Cu2HgSiS4 in I-42m / HSEsol / cell volume 301.4 Å³ / number of formula units Z 2 / volume per atom 18.84 Å³